First-principles data

Formula, Symmetry, Case, experiment, Theory, Result
ZnMn3Cr8S16, R3m, at 300 K, -, r2SCAN, median phonon MFP for thermal transport 150 nm; median velocity of the phonons responsible for heat conduction 3.1 km s⁻¹; median heat-carrier lifetime 37 ps
yttrium silver selenide (YAgSe2), No. 164, -, -, r2SCAN shifted to the HSE06 gap, n⊥c (λ = 589 nm) 3.17; nc(589 nm) 3.16
thallium indium uranium chloride (TlInUCl6), No. 163, -, -, r2SCAN+U, "U 6d PDOS per atom integrated over occupied states 2.1; U 5f PDOS per atom integrated over occupied states 2.7; uranium 5f band centre (filled states only, valence band top at zero) -1.14 eV; Cl 3p PDOS per atom integrated over occupied states 5.3; chlorine 3p band centre (filled states only, valence band top at zero) -2.85 eV"
Au4Ag, I4/mmm, -, -, r2SCAN, mass per unit volume 17.02 g/cc; nearest-neighbor distance averaged over all atoms 2.900 Å; cell parameter a 2.928 Å; lattice parameter c 20.39 Å; Ag-site bond length averaged over the 12 nearest neighbours 2.907 Å
rubidium indium thorium telluride (Rb3InTh2Te6), No. 12, -, -, r2SCAN+rVV10, nearest-neighbour bond length d(Th–Te) 2.97 Å; nearest-neighbour bond length d(In–Te) 3.35 Å; nearest-neighbour bond length d(Rb–Te) 3.56 Å
stannite Cu2HgSiTe4, I-42m, +1% uniaxial strain along [100], -, HSE06, theoretical min. direct gap 0.824 eV; E(ε) − E(0) 0.360 meV/atom; uniaxial tensile stress (negative in compression) 0.492 GPa
pyrite-type ruthenium disulfide, -, -, "a = 5.6 Å (pyrite, 298 K, X-ray diffraction)", AM05, cell parameter a 5.572 Å
manganese iron telluride (MnFeTe2), No. 115, -, -, LDA, N(E) within ~0.2 eV of EF 0.610 states/eV per atom; ⟨vF⟩ 3.225 10⁵ m/s; spin polarization ratio near the Fermi energy 20.94 %; largest single-site spin moment (m_max) 2.093 μ_B